First-principles data

When ZnSe (P63/mmc) is calculated with PW91, the unit cell volume (Z = 2) is 77.59 Å³.